[MACE-MPA-0 (machine-learned potential)] YbHgSn [P63mc], +2% biaxial strain in the (0001) plane, other dimensions held: lowest zone-center optical phonon frequency (negative if imaginary) = 50.76 cm^-1
[HSE06] C7H8N2O [P21]: calculated Eg (direct) = 4.83 eV, calculated electronic band gap Eg with SOC included = 4.62 eV
[r2SCAN] DyFe2B2 [I4/mmm] (remark: 4f moments left out): volume scaling exponent of the magnetic moment = 0.07, bulk modulus under hydrostatic loading = 133 GPa
[r2SCAN] RbO3 [P21/c]: Rb 4p PDOS per atom integrated over occupied states = 6.0, occupied Rb 4p band center relative to the valence band maximum = -9.49 eV, O 2p PDOS per atom integrated over occupied states = 4.0, occupied O 2p band center relative to the valence band maximum = -3.82 eV